Formula, Space group, Functional, Theoretical band gap [eV]
KSbB2O6, No. 9, HSE, 5.02